Q: What does r2SCAN give for PaCoPb₂S₅ (space group No. 36)?
A: The ΔE_hull is 10 meV/atom, the energy of cohesion is 4.55 eV atom⁻¹, the ρ_calc is 6.70 g/cm³ and the spin-orbit-corrected formation energy per atom is -0.996 eV atom⁻¹.

Q: What does r2SCAN+rVV10 give for C13H10N2O4 (space group P-1)?
A: The ΔE_hull is 443 meV/atom, the energy of cohesion is 5.04 eV atom⁻¹ and the ρ_calc is 1.58 g/cm³.

Task: estimate the r2SCAN+rVV10 result for CdNa₃Cs₃Cl₈ (space group No. 166).
Answer: ΔE_hull 69 meV/atom, energy of cohesion 3.21 eV atom⁻¹ and ρ_calc 3.12 g/cm³

Task: estimate the r2SCAN result for AlLaLi₂H₈ (space group No. 2).
Answer: ΔE_hull 55 meV/atom, energy of cohesion 2.83 eV atom⁻¹ and ρ_calc 2.69 g/cm³

Task: estimate the r2SCAN+U+rVV10 result for MnAl2I6Cl2 (space group C2/m).
Answer: ΔE_hull 18 meV/atom, ρ_calc 3.89 g/cm³ and spin-orbit-corrected formation energy per atom -0.988 eV atom⁻¹

Task: estimate the r2SCAN result for CrBaNaH₆ (space group No. 216).
Answer: ΔE_hull 0.0 meV/atom, energy of cohesion 2.68 eV atom⁻¹ and ρ_calc 3.05 g/cm³

Q: What does r2SCAN give for K₄FrF₅ (space group No. 12)?
A: The ΔE_hull is 29 meV/atom, the ρ_calc is 3.78 g/cm³ and the spin-orbit-corrected formation energy per atom is -2.868 eV atom⁻¹.

Task: estimate the r2SCAN result for Cs₂GeO₃ (cesium metagermanate) (space group No. 14).
Answer: ΔE_hull 0.0 meV/atom, energy of cohesion 4.19 eV atom⁻¹ and ρ_calc 4.66 g/cm³

Q: What does r2SCAN+rVV10 give for In₅As₃S₃ (space group No. 25)?
A: The ΔE_hull is 55 meV/atom, the energy of cohesion is 3.37 eV atom⁻¹ and the ρ_calc is 4.83 g/cm³.

Q: What does r2SCAN give for Ca₄SiP₄ (space group No. 218)?
A: The ΔE_hull is 0.0 meV/atom, the energy of cohesion is 4.18 eV atom⁻¹ and the ρ_calc is 2.49 g/cm³.

Task: estimate the r2SCAN+U result for VHf₂Ba₃O₉ (space group No. 12).
Answer: ΔE_hull 33 meV/atom, ρ_calc 7.74 g/cm³ and spin-orbit-corrected formation energy per atom -3.446 eV atom⁻¹

Task: estimate the r2SCAN+rVV10 result for Ti(NO₃)₄ (titanium nitrate) (space group No. 14).
Answer: ΔE_hull 0.0 meV/atom, energy of cohesion 4.24 eV atom⁻¹ and ρ_calc 2.37 g/cm³
Measurements on it find a density of 2.16 g/cm³.

Task: estimate the r2SCAN+U result for TiCrF₅ (space group No. 12).
Answer: ΔE_hull 17 meV/atom and ρ_calc 3.20 g/cm³

Q: What does r2SCAN give for Sr12Ca6Mg (space group R-3)?
A: The ΔE_hull is 50 meV/atom, the energy of cohesion is 1.85 eV atom⁻¹ and the ρ_calc is 2.24 g/cm³.

Q: What does r2SCAN+rVV10 give for Sc₇NiBr₁₂ (space group No. 148)?
A: The ΔE_hull is 0.0 meV/atom, the energy of cohesion is 4.31 eV atom⁻¹ and the ρ_calc is 4.28 g/cm³.

Task: estimate the r2SCAN+rVV10 result for C₁₂H₈N₄O₁₄Pr₂ (space group No. 15) (remark: 4f levels left out).
Answer: ΔE_hull 118 meV/atom and ρ_calc 2.54 g/cm³